First-principles data

Ba$_3$V$_2$S$_8$ (space group R$\bar{3}$m, #166) by r²SCAN+SOC -> electrical conductivity per relaxation time σ/τ of the undoped material at 900 K 0.0017 ×10¹⁸ per Ω m s
NaScGe2Cl8 (space group P-1) by r²SCAN+rVV10 -> electron effective mass m* 1.50 m_0
Pt3Al (space group Pm-3m), -2.25% uniaxial strain along [111], other dimensions held by r2SCAN -> wavenumber of the lowest-lying optical phonon at the Brillouin zone centre (negative if imaginary) 101.2 cm-1
BaAgPO4 (space group I-4) by HSE06+BSE -> E$_B$ of the lowest-lying direct exciton 1.305 eV, excitation energy of the lowest-lying bright excitonic state 3.187 eV, power reflection coefficient at 589 nm 6.794 %, refractive index at 589 nm 1.705